DFT results

With BLYP, we obtain for Ti6C3O2 [C2/m] a volume of the unit cell (Z = 2) of 249.4 Å³ and a volume per atom of 11.34 Å³.
Calculations on VNbN$_{2}$ [P6$_{3}$/mmc] with DFT (PBE) yield a unit cell volume of 78.17 Å³, a number of formula units Z of 2 and a volume per atom of 9.771 Å³.